Computed values

r2SCAN gives SnIr₄Mg₃ (space group Pmmm, No. 47) a net magnetic moment μ of 0.0 μ_B/atom. HSE06 predicts that WYN₃ (space group R3c, No. 161) has a calculated smallest valence-to-conduction band gap at the same k-point of 2.635 eV. PET-OMat-S (machine-learned potential) predicts that substitutional Zn on the Pd site in CuPd₂Mg (space group P4/mmm, No. 123) (on 1 of 16 sublattice sites) has a substitutional energy of 0.4 eV. HSE06 gives the (1 1 0) facet of Al₄AuSc₅ (space group P4/mmm, No. 123) (7.1-Å-thick slab) a density of states within about 0.2 eV of the Fermi energy of 0.607 states/eV per atom.